DFT results

According to DFT (PBEsol), Ni₃Co₄Pt (Pmm2, No. 25) ((010) plane strained biaxially by +2%) has a longest Pt bond length in the first coordination shell of 2.644 Å and an out-of-plane strain normal to (010) of -2.478 %.